Computed values

r2SCAN meta-GGA run on Y3MgPd2CuAl2 (Amm2) finished: conventional cell volume (18 atoms) = 363.2 Å³
r2SCAN meta-GGA run on Sr4AgO6 (P-1) finished: unit cell volume = 339.2 Å³, number of formula units Z = 2
r2SCAN+rVV10 run on Li2GeSe3 (P2_1/c, #14) finished: volume of the unit cell = 574.6 Å³, number of formula units Z = 4
r2SCAN meta-GGA run on Y8AuIn3 (P63mc) finished: unit cell volume = 675.1 Å³, number of formula units Z = 2, volume per atom = 28.13 Å³